Calculated properties

Q: What does AM05 give for a Cs_Rb center in orthorhombic Rb2PdSe2 [Immm] (1/16 substitution)?
A: The theoretical widest band gap in the vicinity of the Fermi level is 0.785 eV and the theoretical occupied-unoccupied gap is 0.785 eV.

Q: What does r²SCAN give for rhombohedral Pb3CdTe4 [R-3m]?
A: The theoretical widest band gap in the vicinity of the Fermi level is 0.610 eV and the theoretical occupied-unoccupied gap is 0.610 eV.

Q: What does CAM-B3LYP give for a V_F^{0} center (site 3 of 3) in orthorhombic Mn3ZnF8 [C222] (supercell of 36 atoms) (remark: not the ground state)?
A: The theoretical widest band gap in the vicinity of the Fermi level is 4.795 eV, the theoretical occupied-unoccupied gap is 4.795 eV, the net spin magnetic moment per cell is 44 μB and the maximum site-projected spin moment is 4.482 μB.

Task: estimate the HSE06 result for Ag substituting for Cu in CuAsO4 [I-4] (1 in 4).
Answer: theoretical widest band gap in the vicinity of the Fermi level 2.674 eV and theoretical occupied-unoccupied gap 2.240 eV

Task: estimate the LDA result for an O_N center (next to 1 In and 5 Sc) in monoclinic Sc4InGaN6 [Pm] (1/12 substitution).
Answer: theoretical widest band gap in the vicinity of the Fermi level 0.876 eV and theoretical occupied-unoccupied gap 0.000 eV

Task: estimate the HSE06 result for monoclinic Na2In2SiS6 [Cc].
Answer: theoretical widest band gap in the vicinity of the Fermi level 3.486 eV and theoretical occupied-unoccupied gap 3.486 eV
In experiments on it, the band gap is 3.27 eV (monoclinic).

Task: estimate the HSE06 result for a neutral Se interstitial in Zn5S2SeTe2 [Cm] (30-atom cell).
Answer: theoretical widest band gap in the vicinity of the Fermi level 2.150 eV and theoretical occupied-unoccupied gap 2.150 eV

Task: estimate the r²SCAN result for a P_Ge center in cubic In2Ge2O7 (indium germanate) [Fd-3m] (1/8 substitution).
Answer: theoretical widest band gap in the vicinity of the Fermi level 1.916 eV and theoretical occupied-unoccupied gap 0.000 eV
In the lab, undoped In2Ge2O7 (C2/m) shows a band gap of 4.43 eV.

Q: What does HSE06 give for monoclinic K2Na3AuO4 [C2/m]?
A: The theoretical widest band gap in the vicinity of the Fermi level is 3.275 eV and the theoretical occupied-unoccupied gap is 3.275 eV.

Q: What does HISS give for a V_N^{0} center (site 4 of 8) in trigonal In3GaAl4N8 [P3m1] (supercell of 48 atoms)?
A: The theoretical widest band gap in the vicinity of the Fermi level is 0.852 eV, the theoretical occupied-unoccupied gap is 0.817 eV, the net spin magnetic moment per cell is 1 μB and the maximum site-projected spin moment is 0.078 μB.

Task: estimate the PBEsol result for a V_La^{0} center in rhombohedral Ba2La2NiTe2O12 [R-3] (supercell of 38 atoms) (remark: doubtful: the moment doesn't fit the electron count, so bands are partly filled on this k-mesh).
Answer: theoretical widest band gap in the vicinity of the Fermi level 0.492 eV and theoretical occupied-unoccupied gap 0.000 eV

Q: What does r²SCAN give for a neutral N vacancy (site 8 of 8) in YSc6InN8 [R3m] (48-atom cell)?
A: The theoretical widest band gap in the vicinity of the Fermi level is 0.453 eV and the theoretical occupied-unoccupied gap is 0.000 eV.